Calculated properties

Compound	Symmetry	Case	Theory	E_bind (single S interstitial) [eV]	Relaxation volume of one S interstitial [Å3]	Change in total magnetic moment of the cell on adding one S atom [Bohr magnetons]
Y4C7 (yttrium carbide)	P21/c	sulfur in an interstitial position (S_i)	r²SCAN	-0.88	21.3	0.00